First-principles data

CuYO3 (Pbcm); r²SCAN+U; bulk modulus K 145 GPa
PdK2S2 (Immm); r²SCAN; bulk modulus K 38 GPa
Th3As5S (P2_1/c); r²SCAN; bulk modulus K 89 GPa
HfCaN2 (Imma), ordered, space group P-1; PET-OMat-S (machine-learned potential); bulk modulus K 173 GPa
Sn8Pd40ScY7 (I4/mmm); r²SCAN; bulk modulus K 137 GPa
Y7Ni2S2 (Imm2); r²SCAN; bulk modulus K 62 GPa
Au2La4N (I4/mmm); r²SCAN; bulk modulus K 71 GPa
Fe16MnTi7Si8 (Fm-3m); r²SCAN; bulk modulus K 251 GPa
ZrBe2 (P6/mmm); r²SCAN; bulk modulus K 123 GPa
Hf4AlC3 (P63/mmc); r²SCAN; bulk modulus K 178 GPa
CaInGe (P-62m); r²SCAN; bulk modulus K 50 GPa
La2GeS5 (P2_1/c); r²SCAN; bulk modulus K 60 GPa